Calculated properties

[r2SCAN] Ba3ZrSnO6 [R-3]: unit cell volume (hexagonal axes) = 1191 Å³, number of atoms in the cell = 66, volume per atom = 18.04 Å³
[r2SCAN+rVV10] Bi₂Sb₂Te₃ [R3̄m]: unit cell volume (hexagonal axes, 21 atoms) = 706.2 Å³
[SevenNet-0 (machine-learned potential)] Lu₂CuS₄ [I4/mmm]: unit cell volume (14 atoms) = 274.1 Å³
[r2SCAN] CuV₂Te₄ [C2/m]: unit cell volume = 331.0 Å³, number of atoms in the cell = 14
[PBE0-1/3] BeCAs₂ [I4̄2d]: unit cell volume = 474.8 Å³, number of formula units Z = 8
[PET-OMat-S+D3(BJ) (machine-learned potential)] InGa3Sb4 [P-43m]: unit cell volume = 242.4 Å³, number of formula units Z = 1, volume per atom = 30.29 Å³
[SevenNet-l3i5 (machine-learned potential)] HfSn₃O₈ [Cmmm]: unit cell volume (24 atoms) = 269.2 Å³
[PBEsol] Na₂LiSn [F4̄3m]: unit cell volume (16 atoms) = 381.3 Å³
[PBEsol] LiZrNO [Pmmn]: unit cell volume (Z = 2) = 86.01 Å³
[EAM (force field)] FePd3Ag [Cmcm]: unit cell volume (Z = 4) = 291.7 Å³
[r2SCAN] NaFe(SeO₄)₂ [C2/m]: unit cell volume = 320.2 Å³, number of formula units Z = 2
[r2SCAN] SrTiInSi2 [Cmc21]: unit cell volume (Z = 4) = 465.8 Å³